PBE+D3(BJ) gives a sheet of SnPtS2Se2 in Pm (2 layers) a cleavage energy of 0.48 J/m².
PET-OMat-S+D3(BJ) (machine-learned potential) gives a sheet of WSSe in P-3m1 (3 layers) a cleavage energy of 0.58 J/m².
vdW-DF-C09 gives a two-dimensional (2D) nanosheet of TaSnSe<sub>4</sub> in No. 10 (number of layers: 1) a cleavage energy of 0.41 J/m².
PET-OMat-S+D3(BJ) (machine-learned potential) predicts that a two-dimensional (2D) nanosheet of HfZrS<sub>3</sub>Se in No. 8 (2-layer-thick film) has a cleavage energy of 0.43 J/m².
PBE+D3(BJ) gives a two-dimensional (2D) nanosheet of TaVS<sub>5</sub> in No. 25 (2-layer-thick film) a cleavage energy of 0.29 J/m².
PBE+D3 predicts that a two-dimensional (2D) nanosheet of SnSSe in No. 11 (number of layers: 1) has a cleavage energy of 0.32 J/m².
r2SCAN+D3(BJ) predicts that a two-dimensional (2D) nanosheet of BiSb<sub>3</sub>Se<sub>2</sub>Te<sub>4</sub> in No. 8 (number of layers: 1) has a cleavage energy of 0.32 J/m².
DFT-LDA predicts that a two-dimensional (2D) nanosheet of SbP<sub>2</sub> in No. 11 (2-layer-thick film) has a cleavage energy of 0.52 J/m².